Q: What does r²SCAN give for Pd3Ra in R-3m (remark: the magnetic order is undecided)?
A: The total spin moment is 0.3 μB/formula unit.